DFT results

Crystal  Symmetry  Functional  Result
In2SbAs  P-4m2  PBE+D3  unit cell volume 128.6 Å³; number of formula units Z 1; volume per atom 32.16 Å³
NbMo2C2  Cmcm  PBEsol  unit cell volume 229.8 Å³; number of atoms in the cell 20; volume per atom 11.49 Å³
Ba2Mg6Si2Ge  Amm2  PBEsol  unit cell volume (22 atoms) 557.5 Å³
CuAgPS4  I-4, #82  LDA  unit cell volume (Z = 2) 281.9 Å³